Calculated properties

U2Mo3Si4 (P21/c), (001) surface, ending in half a plane of Mo over 2 Si, U, Mo, U, 2 Si, 2 Mo and 2 Si by r²SCAN -> surface formation energy 2.13 J m-2
ordered In<sub>0.5</sub>Ga<sub>0.5</sub>As, interstitial nickel (Ni<sub>i</sub>) diffusion, ordered zinc-blende, neutral charge state by r²SCAN -> energy barrier for migration in three dimensions 0.53 eV
monoclinic PuThCs<sub>2</sub>S<sub>4</sub> (P2/m, no. 10) by r²SCAN+rVV10 -> worst-axis resistivity scaling figure of merit ρ<sub>0</sub> × λ 509 ×10⁻¹⁶ Ω m²
rhombohedral ordered Rb<sub>0.25</sub>K<sub>0.75</sub>ZnCl<sub>3</sub> (R32, no. 155) by r²SCAN+rVV10 -> cell volume per atom 34.5 A^3/atom